Simulation summary

compound, symmetry, theory, maximum spin moment within an atomic sphere [Bohr magnetons]
monoclinic Na3ZrV2Se6, C2/m, r²SCAN, 2.14
cubic Cd3MnS4, P-43m, r²SCAN+rVV10, 4.20
triclinic Pb3FeF9·H2O, P-1, r²SCAN+U, 4.04
tetragonal ScMnCoB2, I-4m2, r²SCAN, 2.40
monoclinic Tl2Cu5Cm3S8, Cm, r²SCAN, 6.62
CaMnO2, R-3m, r²SCAN+U, 4.31
monoclinic CoRh6Pt, C2/m, r²SCAN, 2.24
orthorhombic NpAl4, Imma, r²SCAN, 3.63
monoclinic Pu2Si2O7, C2/m, r²SCAN+U, 4.43
triclinic CuCoAs2O7, P1, r²SCAN+U, 2.57
hexagonal VMnGe, P-62m, r²SCAN, 3.29
MnIn2F8, C2/m, r²SCAN+U, 4.15